Calculated properties

amorphous (SiO2)0.777(MgO)0.16(Y2O3)0.064
functional: r²SCAN+rVV10
remark: a learned potential made the glass; this method failed its lab check; its conductivities tend to be low
kAF (T = 600 K): 1.04 W/(m K)

YScO2Te in P21/m
functional: r2SCAN meta-GGA
hole effective mass along b: 0.21 m0
valence-band hole effective mass at an angle of 6° to the reciprocal axis c*: 1.5 m0
hole effective mass at 6° from the a axis: 8.7 m0